compound & symmetry & system & theory & remark & result \\
\hline
a-Ta$_2$O$_5$ & - & Ta-site P (P$_{Ta}$), avg. over sites & r²SCAN & the same calculation in HSE06 failed its lab check; a learned potential made the glass & E(0/+) - E$_{VBM}$ 0.34 eV; E(-/0) - E$_{VBM}$ 3.88 eV; E(2-/-) - E$_{VBM}$ 2.93 eV; E(2-/0) - E$_{VBM}$ 3.40 eV \\
KCu$_3$O$_2$(AsO$_4$)$_2$ & C2/m, no. 12 & - & r²SCAN & - & E$_{form}$ -1.01 eV/atom \\
VOF (vanadium(III) oxyfluoride) & P2$_1$/c, no. 14 & - & r²SCAN+U shifted to the HSE06 gap & - & calculated energy difference ΔE (absorption onset minus band gap) 0.10 eV; direct-transition absorption onset at α = 10 × 10⁴ cm⁻¹ 2.57 eV; direct optical absorption coefficient α at λ = 589 nm 0.00 per μm; maximum theoretical PV efficiency for a 0.5-micrometer-thick absorber (direct absorption only) 11.6 % \\
LaRu$_2$FeO$_6$ & R3, no. 146 & (0001) biaxial strain, ε = +2.4% & GGA-PBEsol & doubtful & strain energy E$_s$ 8.286 meV atom⁻¹; half-trace of the in-plane stress tensor (compression negative) 5.048 GPa \\
CuGa$_3$As$_2$Se$_2$ & P$\bar{4}$m2, no. 115 & T = 300 K & r²SCAN & - & median free path ℓ of the phonons that carry heat 140 nm; κ-weighted median phonon speed 2.3 km s⁻¹; median phonon lifetime (heat-carrying modes) 55 ps \\
Ni$_{21}$SnB$_{20}$ & Pm$\bar{3}$m, no. 221 & - & r²SCAN & - & free-carrier plasma frequency 2.26 eV; root-mean-square Fermi velocity 1.86 ×10⁵ m/s; interconnect figure of merit ρλ 19.2 ×10⁻¹⁶ Ω m² \\
Mn$_3$Al$_{10}$ & P6$_3$/mmc, no. 194 & T = 600 K & r²SCAN & metallic, and in good metals electrons carry most of the heat; the lattice part leaves out scattering by electrons, so may be too high & lattice heat conductivity 3.0 W m-1 K-1; phonon thermal conductivity of the isotopically pure crystal 3.0 W m-1 K-1; phonon thermal conductivity for a grain size of 100 nm 2.6 W m-1 K-1; phonon thermal diffusivity D$_{ph}$ 1.1 mm²/s; heat capacity at constant volume (C$_v$) 2.71 MJ/(m³ K); heat-capacity-weighted anharmonic linewidth-to-frequency ratio in percent 2.0 \\
Fr2PoBr4Cl2 & I4/mmm & - & r²SCAN & - & electronic band gap at the r2SCAN level without SOC 2.91 eV \\
NbRuTe$_4$ & Pmn2$_1$, no. 31 & - & r²SCAN+rVV10 & - & PDOS(E$_F$) of ruthenium 4d orbitals per eV per atom of Ru 0.71; PDOS(E$_F$) of niobium 4d orbitals per eV per atom of Nb 0.49; PDOS(E$_F$) of tellurium 5s orbitals per eV per atom of Te 0.011; PDOS(E$_F$) of tellurium 5p orbitals per eV per atom of Te 0.37 \\
CuTaO$_3$ & C2/m, no. 12 & - & r²SCANh & - & total magnetic moment per atom 0.00 Bohr magnetons per atom \\
BiScSe$_2$ & R$\bar{3}$m, no. 166 & - & r²SCAN+rVV10 & - & visible light transmittance of a 10 nm film 37 %; width of the hyperbolic frequency range 0.97 eV; average interband ε₂ between 800 and 2500 nm 1.5 \\
Li$_6$ThZr$_2$N$_6$ & P$\bar{3}$1m, no. 162 & neutral N vacancy (V$_{N}$) & r²SCAN & - & net magnetic moment of the vacancy supercell relative to the pristine supercell 1 μB \\